Calculated properties

Within GGA-PBE, BeW (Pm-3m, no. 221) is found to have a volume of the conventional unit cell of 24.22 Å³ and a number of formula units Z of 1. Ru3V (Pm-3m, no. 221) was studied in r²SCAN, where its conventional cell volume equals 53.80 Å³ and its number of atoms in the cell equals 4. ZrNF (P42/mmc, no. 131) was studied in SevenNet-0 (machine-learned potential), where its unit cell volume (Z = 2) equals 70.96 Å³. Within r²SCAN, RuCa2H6 (Fm-3m, no. 225) is found to have a conventional cell volume (Z = 4) of 370.8 Å³. Within HSE06+D3(BJ), HfSnS2Se2 (Cm) is found to have a cell volume (12 atoms) of 277.9 Å³. IrNbTaTi (F-43m, no. 216) was studied in r²SCAN, where its unit cell volume equals 258.3 Å³, its number of formula units Z equals 4 and its volume per atom equals 16.14 Å³. Within GGA-PBEsol, AuInSb2 (P3m1, no. 156) is found to have a volume of the unit cell (Z = 3) of 374.3 Å³ and a volume per atom of 31.19 Å³. MoCr2WTi2 (C2/m, no. 12) was studied in GGA-PBEsol, where its cell volume equals 177.9 Å³, its number of formula units Z equals 2 and its volume per atom equals 14.82 Å³.